- amorphous Bi2O3/SiO2-doped TeO2 (11.7 mol% Bi2O3 and 11.2 mol% SiO2): r2SCAN+rVV10 (remark: a learned potential made the glass) Cahill-Pohl minimum thermal conductivity at 300 K 0.53 W/(m K), Cahill-Pohl minimum thermal conductivity at high temperature 0.55 W/(m K), longitudinal speed of sound 3.02 km/s, transverse speed of sound 1.65 km/s
- tetragonal NbZrGe2As2 [#99]: GGA-PBEsol density of states within about 0.2 eV of the Fermi level 0.249 states/eV per atom, shear modulus (Hill average) 90.26 GPa, Young's modulus (Hill average) 222.1 GPa, elastic constant C11 247.7 GPa, elastic constant C12 83.16 GPa, elastic constant C13 70.14 GPa
- NaCl-type RbH: r2SCAN and r2SCAN+rVV10 highest polar longitudinal frequency 766 cm-1
- Th2Cu2Sn [P4/mbm]: r²SCAN density 10.35 g/cm³, energy above competing phases 17 meV/atom, cohesive energy 4.95 eV/atom, states at Fermi level 0.74 per eV per atom
- amorphous Ge5S71Se24: r2SCAN+rVV10 (remark: a learned potential made the glass; this method failed its lab check; its conductivities tend to be low) Allen-Feldman thermal conductivity (100 K) 0.122 W/(m K), Allen-Feldman thermal conductivity (150 K) 0.129 W/(m K), Allen-Feldman thermal conductivity (200 K) 0.132 W/(m K), Allen-Feldman thermal conductivity (250 K) 0.134 W/(m K), Allen-Feldman thermal conductivity (400 K) 0.136 W/(m K), Allen-Feldman thermal conductivity (500 K) 0.137 W/(m K)
- (110)-oriented tetragonal PaHfN2 surface [#123]: r²SCAN work function 2.12 eV
- monoclinic Sr4YSc7O16 [#6], at 4 GPa: r²SCAN (remark: without LO-TO splitting) top optical phonon 670 cm⁻¹
- HfNiSi [F-43m]: r²SCAN bulk modulus 166 GPa
- monoclinic La5Cu2Au5 [#12]: r²SCAN mean Bader basin volume (La) 23.0 Å³, mean Bader basin volume (Cu) 17.7 Å³, mean Bader basin volume (Au) 30.2 Å³
- tetragonal ZrMo3 [#123]: r²SCAN calculated band gap 0.00 eV
- orthorhombic Sr3Mg3Ga2 [#62]: r²SCAN mean Bader charge (Sr) 1.24 e, mean Bader charge (Mg) 0.59 e, mean Bader charge (Ga) -2.75 e
- tetragonal Sc5Co4Ni [#123]: PET-OMat-S (machine-learned potential) volume 15.4 Å³ per atom
- beta-quartz-type BeF2, valence-band holes: HSE06 with spin–orbit coupling (remark: The holes are so heavy that they may hop rather than move in bands, which the calculation assumes) Seebeck coefficient at 900 K (doping 1e+18 per cm³) 915 μV/K, Seebeck coefficient at 900 K (doping 1e+19 per cm³) 717 μV/K, Seebeck coefficient at 900 K (doping 1e+20 per cm³) 519 μV/K, Seebeck coefficient at 900 K (doping 1e+21 per cm³) 320 μV/K
- tetragonal K4Re2OCl10 [#139]: HSE calculated least direct gap 2.67 eV
- trigonal BiRhTiO6 [#149]: r²SCAN permittivity at 633 nm (ε1) 4.4, permittivity at 633 nm (ε2) 1.4
- trigonal Hg6S5Se [#157]: GGA-PBEsol calculated band gap 0.00 eV
- skutterudite CoSb3, valence-band holes: r2SCAN with spin–orbit coupling (remark: The undoped crystal's own electrons and holes change the coefficient by 10 μV/K or more up to 10¹⁸ per cm³ at 600 K and up to 10¹⁹ at 900 K, and the second set's often at heavier doping and lower temperature too. Those values hang on the gap, and on giving electrons and holes the same relaxation time. HSE06 gives these bands a gap of 0.65 eV) Seebeck coefficient at 600 K (doping 1e+18 per cm³) 277 μV/K, Seebeck coefficient at 600 K (doping 1e+19 per cm³) 176 μV/K, Seebeck coefficient at 600 K (doping 1e+20 per cm³) 141 μV/K, Seebeck coefficient at 600 K (doping 1e+21 per cm³) 94 μV/K
- ZrS2 [P63mc], -0.5% biaxial strain in the (0001) plane: r2SCAN+rVV10 calculated smallest direct gap 1.875 eV
- orthorhombic Cs2PaSe3 [#63]: r2SCAN+rVV10 electron density of states mass 11 m_e, effective density of conduction states at 300 K 9.4e+20 per cm³, distance to the next conduction band of its spin 0.00 eV, distance to the conduction bottom of the other spin 0.40 eV, hole mass 30 m_e, hole density of states mass 12 m_e
- monoclinic Rb3Tl2I5 [#12]: r2SCAN+rVV10 energy above hull 13 meV/atom, cohesive energy 2.75 eV/atom, density 4.70 g/cm³, formation energy with spin-orbit coupling -1.260 eV/atom
- La12Co7Al [R-3]: r²SCAN shear modulus 11.0 GPa, Young's modulus 29.2 GPa, Poisson ratio 0.32, density 6.33 g/cm³, hydrostatic bulk modulus 27.6 GPa, universal anisotropy index 3.1
- monoclinic Cu2Ga2Se3S [#5], Ni-on-Cu substitution, in the growth limit that most favours this defect: r2SCAN with HSE06 band edges formation energy with Fermi level at valence band top (charge +1) -0.22 eV, formation energy with Fermi level at valence band top (charge 0) 0.47 eV, formation energy with Fermi level at valence band top (charge -1) 1.97 eV
- tetragonal Cs2AuHgCl [#129]: r2SCAN+rVV10 mean Bader basin volume (Cs) 39.7 Å³, mean Bader basin volume (Au) 37.0 Å³, mean Bader basin volume (Hg) 26.9 Å³, mean Bader basin volume (Cl) 39.4 Å³
- hexagonal Ba3FeRu2O9 [#186]: r2SCAN+U states at the Fermi level 0.17 per eV per atom